Computed values

When free carriers (electrons) in KVO2(SeO4)·3H2O in P2_1, no. 4 is calculated with HSE06+SOC, the Seebeck coefficient at 900 K (doping 1e+18 per cm³) is -797 μV/K, the Seebeck coefficient at 900 K (doping 1e+19 per cm³) is -598 μV/K, the Seebeck coefficient at 900 K (doping 1e+20 per cm³) is -399 μV/K and the Seebeck coefficient at 900 K (doping 1e+21 per cm³) is -196 μV/K.

When the cubic CuI(110)/rhombohedral GeTe(11-20) interface is calculated with r2SCAN+rVV10, the work of separation is 0.568 J/m², the shortest distance across is 2.57 Å and the interface dipole is 0.196 eV.